{"formula": "Ca2GaMoO6", "sg": "P21/c", "xc": "r2SCAN+U", "hull distance [meV atom⁻¹]": 26, "density ρ [g/cm3]": 5.01}
{"formula": "RbPbAsO4", "sg": "P2_1/m, #11", "xc": "r2SCAN", "hull distance [meV atom⁻¹]": 0.0, "atomisation energy per atom [eV/atom]": 4.16, "density ρ [g/cm3]": 5.25, "formation energy per atom including spin-orbit coupling [eV/atom]": -1.580}
{"formula": "titanium vanadium oxide (TiV7O12)", "sg": "P1, #1", "xc": "r2SCAN", "hull distance [meV atom⁻¹]": 0.0, "atomisation energy per atom [eV/atom]": 6.32, "density ρ [g/cm3]": 4.94}
{"formula": "calcium tin sulfide (Ca2SnS4)", "sg": "Pnma, #62", "xc": "r2SCAN+rVV10", "hull distance [meV atom⁻¹]": 22, "atomisation energy per atom [eV/atom]": 4.51, "density ρ [g/cm3]": 2.94, "formation energy per atom including spin-orbit coupling [eV/atom]": -1.620, "measured": "density = 2.9256 g/cm³ (orthorhombic, calculated from X-ray cell)"}
{"formula": "barium lanthanum cobalt oxide (Ba2La2Co4O11)", "sg": "Pmmm, #47", "xc": "r2SCAN", "hull distance [meV atom⁻¹]": 25, "atomisation energy per atom [eV/atom]": 5.57, "density ρ [g/cm3]": 6.65}
{"formula": "Cs4PdP2S8", "sg": "P-1, #2", "xc": "r2SCAN+rVV10", "hull distance [meV atom⁻¹]": 5, "atomisation energy per atom [eV/atom]": 3.66, "density ρ [g/cm3]": 3.54}
{"formula": "sodium lithium ruthenium hydride (NaLi2RuH5)", "sg": "Immm, #71", "xc": "r2SCAN", "hull distance [meV atom⁻¹]": 32, "atomisation energy per atom [eV/atom]": 2.86, "density ρ [g/cm3]": 2.91}
{"formula": "layered perovskite Li2SrTa2O7", "sg": "I4/mmm, #139", "xc": "r2SCAN", "hull distance [meV atom⁻¹]": 0.0, "atomisation energy per atom [eV/atom]": 6.44, "density ρ [g/cm3]": 6.75, "formation energy per atom including spin-orbit coupling [eV/atom]": -3.045}
{"formula": "chromium trioxide (CrO3)", "sg": "Amm2, #38", "xc": "r2SCAN+rVV10", "hull distance [meV atom⁻¹]": 101, "atomisation energy per atom [eV/atom]": 4.67, "density ρ [g/cm3]": 2.88, "measured": "CrO3 (Ama2): cohesive energy = 1733.6 kJ/mol (298.15 K, atomisation enthalpy at 298 K), density = 2.74 g/cm³"}
{"formula": "CaCl2F2", "sg": "C2/m, #12", "xc": "r2SCAN+rVV10", "hull distance [meV atom⁻¹]": 114, "atomisation energy per atom [eV/atom]": 3.86, "density ρ [g/cm3]": 2.59}
{"formula": "yttrium nickel cobalt oxide (YNi3Co4O12)", "sg": "Im-3, #204", "xc": "r2SCAN+U", "hull distance [meV atom⁻¹]": 68, "density ρ [g/cm3]": 6.40}
{"formula": "BaSrRhIn", "sg": "R3m", "xc": "r2SCAN+rVV10", "hull distance [meV atom⁻¹]": 91, "atomisation energy per atom [eV/atom]": 3.52, "density ρ [g/cm3]": 4.82}
{"formula": "Cs2NdGdS4", "sg": "P-3m1", "xc": "r2SCAN+rVV10", "remark": "4f levels left out", "hull distance [meV atom⁻¹]": 2, "density ρ [g/cm3]": 4.81, "net magnetic moment excluding Nd 4f moments [μB per formula unit]": 0.00}
{"formula": "Al2TeS4", "sg": "I4/m, #87", "xc": "r2SCAN", "hull distance [meV atom⁻¹]": 21, "atomisation energy per atom [eV/atom]": 3.91, "density ρ [g/cm3]": 3.07, "formation energy per atom including spin-orbit coupling [eV/atom]": -0.869}
{"formula": "LuScO2I2", "sg": "C2/m, #12", "xc": "r2SCAN+rVV10", "hull distance [meV atom⁻¹]": 7, "atomisation energy per atom [eV/atom]": 5.79, "density ρ [g/cm3]": 5.99, "formation energy per atom including spin-orbit coupling [eV/atom]": -2.878}
{"formula": "KLi6SbO6", "sg": "R-3m, #166", "xc": "r2SCAN", "hull distance [meV atom⁻¹]": 0.0, "atomisation energy per atom [eV/atom]": 4.16, "density ρ [g/cm3]": 3.55, "formation energy per atom including spin-orbit coupling [eV/atom]": -2.017}
{"formula": "manganese selenide (MnSe)", "sg": "P4/nmm, #129", "xc": "r2SCAN+rVV10", "hull distance [meV atom⁻¹]": 53, "atomisation energy per atom [eV/atom]": 3.96, "density ρ [g/cm3]": 4.80, "measured": "MnSe (Fm-3m): cohesive energy = 680 kJ/mol (heats of formation), density = 5.55 g/cm³ (288 K)"}
{"formula": "rubidium mercury palladium bromide (RbHgPdBr5)", "sg": "C2/c, #15", "xc": "r2SCAN+rVV10", "hull distance [meV atom⁻¹]": 73, "atomisation energy per atom [eV/atom]": 2.49, "density ρ [g/cm3]": 5.06, "formation energy per atom including spin-orbit coupling [eV/atom]": -0.809}
{"formula": "MgNbRuAl intermetallic", "sg": "F-43m, #216", "xc": "r2SCAN", "hull distance [meV atom⁻¹]": 103, "atomisation energy per atom [eV/atom]": 4.88, "density ρ [g/cm3]": 6.58}
{"formula": "CdTeF6", "sg": "R-3, #148", "xc": "r2SCAN", "hull distance [meV atom⁻¹]": 107, "atomisation energy per atom [eV/atom]": 3.30, "density ρ [g/cm3]": 4.51, "formation energy per atom including spin-orbit coupling [eV/atom]": -2.211}
{"formula": "lead uranium fluoride (PbUF6)", "sg": "Cmme, #67", "xc": "r2SCAN+U", "hull distance [meV atom⁻¹]": 0.0, "density ρ [g/cm3]": 7.22}
{"formula": "potassium manganese oxide (KMn2O4)", "sg": "P-1, #2", "xc": "r2SCAN+U", "hull distance [meV atom⁻¹]": 33, "density ρ [g/cm3]": 3.74}
{"formula": "(H3O)VF6", "sg": "P-1, #2", "xc": "r2SCAN+rVV10", "hull distance [meV atom⁻¹]": 0.0, "atomisation energy per atom [eV/atom]": 4.09, "density ρ [g/cm3]": 2.81}
{"formula": "Cs2TlCrBr6", "sg": "Fm-3m", "xc": "r2SCAN+U+rVV10", "hull distance [meV atom⁻¹]": 21, "density ρ [g/cm3]": 4.76, "formation energy per atom including spin-orbit coupling [eV/atom]": -1.420}